First-principles data

Within r2SCAN+rVV10, orthorhombic Bi$_3$AlBa$_3$ (Cmce) is found to have a stiffness coefficient c$_{44}$ of 13.3 GPa, a stiffness coefficient c$_{55}$ of 10.3 GPa and a stiffness coefficient c$_{66}$ of 13.4 GPa. orthorhombic HfMnMgSe$_4$ (Imma) was studied in r2SCAN shifted to the HSE06 gap, where its long-wavelength refractive index equals 2.67, its optical dielectric constant equals 7.12, its n at 589 nm equals 3.13, its zero-frequency electronic birefringence Δn(0) equals 0.151, its birefringence Δn at 589 nm equals 0.323 and its energy at which direct absorption first reaches 1 per micrometre equals 2.02 eV. A randomly mixed alloy of Be$_x$Zn$_{1-x}$SiN$_2$ (x = 0.75) (Pna2$_1$) was studied in r2SCAN, where its volume equals 8.8 Å³ per atom. MnTe (Cmc21) (+2.4% uniaxial strain along [100]) was studied in PBEsol+DMFT, where its computed energy band gap equals 2.48 eV. Measurements on unstrained MnTe (hexagonal, P63/mmc) find an optical gap of 1.35 eV (80 K, optical absorption). Within r2SCAN, orthorhombic Fe$_2$Hf$_3$Si$_3$ (Cmcm) is found to have a V$_{zz}$(Fe) of 1.37 ×10²¹ V/m² and an asymmetry parameter η of the Fe EFG tensor of 0.66. Within r2SCAN+rVV10, Rb2YbBr4 (I4/mmm) is found to have a mean Bader effective charge Q$_B$ of Rb of 0.87 e, a mean Bader effective charge Q$_B$ of Yb of 1.52 e and a mean Bader effective charge Q$_B$ of Br of -0.82 e. Within r2SCAN, rhombohedral Al$_3$Ag$_2$ (R-3m) is found to have a ΔE$_f$ of -0.02 eV per atom. K8SrPo6 (I-42m) was studied in r2SCAN+rVV10, where its electron occupation of the 3p subshell per potassium atom equals 6.0, its band center ε_3p − E$_F$ of occupied K states equals -13.89 eV, its electron occupation of the 6p subshell per polonium atom equals 5.1 and its band center ε_6p − E$_F$ of occupied Po states equals -0.75 eV. Within HSE06, rhombohedral AuBa$_2$N (R-3m) is found to have a computed maximum gap around the Fermi energy of 1.204 eV and a computed E$_{LUMO}$ − E$_{HOMO}$ of 1.204 eV. Within HSE06, monoclinic Y$_2$CaTe$_4$ (P2/m) is found to have a computed minimum vertical gap between the valence and conduction bands of 1.22 eV, a computed E$_g$^SOC of 0.91 eV and a computed minimum direct band gap with spin-orbit coupling of 0.91 eV. orthorhombic TaYN$_2$O (Pnma) was studied in PBEsol (remark: without LO-TO splitting), where its highest optical phonon frequency at Γ equals 878 cm-1. A neutral Pt-on-Al antisite (4-fold site) in Sr2Pt4GaAl3 (P-4m2) (30-atom cell) was studied in r2SCAN, where its mean density of states in a window of roughly ±0.4 eV centred on E$_F$ equals 0.418 states/eV per atom. tetragonal V$_2$Mg$_2$SrO$_8$ (I4$_1$cd) was studied in r2SCAN (remark: signs depend on the cell's orientation), where its electro-optical coefficient r33 equals 0.66 pm/V, its electro-optical coefficient r13 equals -0.18 pm/V and its electro-optical coefficient r51 equals 0.17 pm/V. Within r2SCAN, monoclinic Al$_2$Ag$_4$Sr$_3$ (C2/m) is found to have a worst-axis resistivity scaling figure of merit ρ$_0$ × λ of 40.2 ×10⁻¹⁶ Ω m². Holes in the valence band of cubic ordered In$_{0.75}$Al$_{0.25}$As (P-43m) was studied in HSE06 + spin-orbit coupling, where its max. power factor/τ (Seebeck magnitude ≥ 100 μV/K, T = 300 K) equals 7.3 ×10¹⁰ W/(m K² s) and its max. power factor/τ (Seebeck magnitude ≥ 100 μV/K, T = 600 K) equals 29 ×10¹⁰ W/(m K² s). Within MACE-MPA-0 (machine-learned potential), rhombohedral Al$_2$MgSiO$_6$ (R-3) (remark: without LO-TO splitting) is found to have a highest optical phonon frequency at Γ of 785 cm-1. Cu$_\text{i}$ diffusion in wurtzite GaN (q = +1) was studied in r2SCAN (remark: this method missed its lab check), where its E$_{mig}$ (within the (0 0 1) plane) equals 0.69 eV. InVF6 (Fm-3m) was studied in r2SCAN+U, where its closest V–F contact distance equals 1.94 Å and its closest In–F contact distance equals 2.07 Å. Within r2SCAN, cubic GaMgF$_6$ (Fm-3m) is found to have a real permittivity ε′ at 633 nm of 0.71 and a dielectric loss factor ε″ at 633 nm wavelength of 0.09. Within HSE06, the N$_\text{O}$ defect in β-Li$_3$PO$_4$ (on the 4b lattice site at 0.21, 0.69, 0.4) is found to have a transition level ε(+/0) measured from the VBM of 1.47 eV, a donor ionization energy (+/0) of 6.55 eV, an acceptor ionization energy (0/-) of 3.43 eV and a transition level ε(0/-) measured down from the CBM of 4.58 eV. Within r2SCAN+rVV10, NbN (10-10) (P-6m2)/AlN (10-10) (P6$_3$mc) is found to have a minimum distance across the interface d$_{min}$ of 1.54 Å and an interface dipole barrier of 0.64 eV. Within r2SCAN+U, monoclinic V$_2$CrRbO$_7$ (P2$_1$/c) is found to have a crystallographic density D$_x$ of 3.45 g/cc and an energy above the convex hull of competing phases of -11 meV/atom. Within r2SCAN, orthorhombic RhCoLa$_2$Si$_4$ (Amm2) is found to have an electron occupation of the 5d subshell per lanthanum atom of 2.3, a band center ε_5d − E$_F$ of occupied La states of -2.67 eV, an electron occupation of the 4f subshell per lanthanum atom of 0.2, a band center ε_4f − E$_F$ of occupied La states of -2.01 eV, an electron occupation of the 3d subshell per cobalt atom of 7.9 and a band center ε_3d − E$_F$ of occupied Co states of -1.98 eV. monoclinic UCdTl$_2$S$_4$ (P2/m) was studied in r2SCAN+rVV10, where its magnetization M equals 0.25 μB per atom.